First-principles data

According to r2SCAN+SOC, negative charge carriers (e⁻) in SrLaTa₂O₃N₃ (P1) has a maximum S²σ/τ at room temperature for abs(S) ≥ 100 μV/K of 6.6 ×10¹⁰ W/(m K² s).

At the r2SCAN level, NiIrZn (I4mm) shows a ⟨V_Bader⟩(Ni) of 10.9 Å³, a ⟨V_Bader⟩(Ir) of 16.4 Å³ and a ⟨V_Bader⟩(Zn) of 11.0 Å³.

At the r2SCAN level, Sr₂ScCrAsO₃ (P4/nmm) shows an absolute value of the nuclear quadrupole coupling constant of chromium of 5.29 MHz, a highest nuclear quadrupole resonance frequency of chromium of 2.65 MHz, a main component V_zz of the EFG tensor at As of -1.67 ×10²¹ V/m², a η_Q(As) of 0.00, an absolute value of the nuclear quadrupole coupling constant of arsenic of 12.5 MHz and a highest nuclear quadrupole resonance frequency of arsenic of 6.27 MHz.

At the HSEsol level, RuGa₂ (Fddd) shows a calculated E_g (direct) of 1.58 eV.

According to r2SCAN, Ca₅P₈(131) surface (C2/m) (top layer P, then P and Ca₅P₄) has an E_CBM − E_SS (lowest unoccupied surface state) of 0.34 eV and a direction-averaged surface stress (tensile positive) of 0.6 N/m.

According to r2SCAN, CrMnFe2 (Immm) has a n(Cr 3d) per atom summed over filled states of 5.1, a centroid of the occupied Cr 3d PDOS (E_F = 0) of -2.97 eV, a n(Mn 3d) per atom summed over filled states of 5.7, a centroid of the occupied Mn 3d PDOS (E_F = 0) of -2.82 eV, a n(Fe 3d) per atom summed over filled states of 6.7 and a centroid of the occupied Fe 3d PDOS (E_F = 0) of -2.80 eV.

According to HSE06, a defect pair of tin substituting for indium and fluorine in an interstitial position in IGZO (P2/m) (an ordered alloy) (remark: Sn_In–F_i(+1) is lower with its parts further apart; the host may rearrange around Sn_In–F_i(+1); Sn_In–F_i can rearrange into a lower defect) has a net spin moment at charge +1 of 1 μB.

According to r2SCANh, bixbyite indium sesquioxide (Ia3̄) has a formation energy from the elements of -1.85 eV/atom. When it is measured, the formation enthalpy is -923 kJ/mol.